Simulation summary

1. Zr4Al (I4/m): DFT-r2SCAN cell volume per atom 21.7 A^3/atom
2. Pt12NbY3 (P4/mmm): DFT-r2SCAN L* 81, CIELAB a* (+ red, − green) 1, b* -2, CIELAB chroma 3
3. NbCa7Si2N9 (P2_1/m): DFT-r2SCAN hole effective mass along b 0.67 m₀, mh at 33° to [001] 1.3 m₀, valence-band hole effective mass at an angle of 33° to the reciprocal axis a* 26 m₀
4. UOBr3 (P4_2/mnm): DFT-HSE06 computed min. direct gap 2.56 eV
5. Ba4MgU3O12 (C2/m): r²SCAN+U occupation n_5p per Ba atom 5.9, centroid of the occupied Ba 5p PDOS (E_VBM = 0) -13.61 eV, occupation n_6d per U atom 1.6, centroid of the occupied U 6d PDOS (E_VBM = 0) -5.46 eV, occupation n_5f per U atom 2.7, centroid of the occupied U 5f PDOS (E_VBM = 0) -2.66 eV
6. In2RhLa5 (Pbam): DFT-r2SCAN 5d-projected local density of states at the Fermi level per eV per lanthanum atom 0.97, 4f-projected local density of states at the Fermi level per eV per lanthanum atom 0.099, 4d-projected local density of states at the Fermi level per eV per rhodium atom 0.18, 5s-projected local density of states at the Fermi level per eV per indium atom 0.014, 5p-projected local density of states at the Fermi level per eV per indium atom 0.65
7. a-Hf–Zr–O (27.7 at.% Hf, 5.7 at.% Zr and 66.7 at.% O): DFT-r2SCAN (remark: a learned potential made the glass) static k value 19.467
8. AlFeGe2 (Cmce): DFT-r2SCAN maximum atomic magnetic moment μ_max 1.90 μB, magnetisation μ0M 0.00 T, absolute DOS spin polarization at EF 0.00 %, ferromagnetic stabilization energy relative to the lowest competing magnetic order -34 meV per magnetic atom
9. InYBa2S5 (Cmc2_1): r²SCAN+rVV10 formation energy relative to the convex hull 5 meV/atom, cohesion energy 5.03 eV/atom, density 4.45 g cm⁻³
10. ZnTi2N (Cmcm): DFT-r2SCAN occupation n_3d per Ti atom 2.8, DOS-weighted average of E − EF over occupied Ti 3d states -2.43 eV, occupation n_3d per Zn atom 9.9, DOS-weighted average of E − EF over occupied Zn 3d states -7.33 eV, occupation n_2p per N atom 4.1, DOS-weighted average of E − EF over occupied N 2p states -5.60 eV
11. SnBaRb2I6 (R3): DFT-HSE06 cell volume per atom 51.7 A^3/atom
12. L10 PtNi (P4/mmm): DFT-r2SCAN density 16.02 g cm⁻³, signed distance to the hull of all other phases (positive above) 69 meV/atom, cohesion energy 5.23 eV/atom, DOS at the Fermi level 0.89 per eV per atom
13. P42/mnm ZnF2(110) on P4/nmm LaOBr(001), fit 2: r²SCAN+rVV10 W_sep 0.310 J/m^2, shortest interfacial contact distance 2.36 angstrom, interfacial dipole shift 0.349 eV
14. Cu6Zr2Mg (P6/mmm): DFT-r2SCAN unscreened plasma energy of the conduction electrons 4.78 eV, lowest principal unscreened plasma frequency 4.17 eV, lowest plasmon energy 13.96 eV, −Re(ε)/Im(ε) at a wavelength of 633 nm 0.69, solar absorptivity of the opaque material 33 %, T_vis of a 10 nm film 31 %
15. Co2NbMoSi4 (P-4m2): RPA@r²SCAN formation energy -0.16 eV/atom
16. diamond cubic Si (Fd-3m), F_i–Sb_Si center: DFT-HSE06 association energy (positive means attraction) for p-type limit, EF = Ev -0.46 eV, association energy (positive means attraction) for EF = Ev + Eg/2 0.28 eV, association energy (positive means attraction) for n-type limit, EF = Ec 0.75 eV, association energy (positive means attraction) for neutral pair from neutral constituents 1.43 eV
17. Ti3Mg2C2O3 (R-3m): DFT-r2SCAN cell volume per atom 9.8 A^3/atom
18. InMg3 (P6_3/mmc): DFT-r2SCAN pressure derivative of the highest mode frequency 9.4 cm-1/GPa, Grüneisen parameter of the highest-frequency mode 1.65, lowest Grüneisen parameter among modes from 50 cm-1 upward 1.3, K 44 GPa
19. Ba2AuAl4Ge3 (P-4m2): DFT-r2SCAN Ba-site Vzz 3.25 ×10²¹ V/m², (Vxx − Vyy)/Vzz at the Ba site 0.75, unsigned quadrupole coupling constant (QCC) of Ba 18.6 MHz, highest NQR transition frequency for Ba 10.1 MHz
20. Mg3In2O6 (R3m): DFT-PBEsol cell volume per atom 12.8 A^3/atom
21. Ga6IrMg2 (P-3m1): DFT-r2SCAN Drude plasma energy ħΩ_p 4.84 eV, rms electron group velocity at EF 7.37 ×10⁵ m/s, figure of merit ρ0λ 16.5 ×10⁻¹⁶ Ω m², smallest intraband plasma frequency 4.15 eV, max. plasma freq. 5.15 eV, ρ × λ (best axis) 15.4 ×10⁻¹⁶ Ω m²
22. NaYSi2O6 (C2/c): r²SCAN shifted to the HSE06 gap refractive index at 589 nm approximately along c* 1.66, refractive index n at 3° from [100] (λ = 589 nm) 1.67, refractive index for 589 nm light polarised parallel to the b-axis 1.68
23. Na3As (P63/mmc), O on As's site: DD-RSH-CAM donor level (+1/0) above Ev 1.07 eV, donor level (+1/0) below Ec 0.00 eV
24. SnCr4S8 (F-43m), UUDD spin arrangement: PBEsol+SOC total magnetic moment per atom 0.00 Bohr magnetons per atom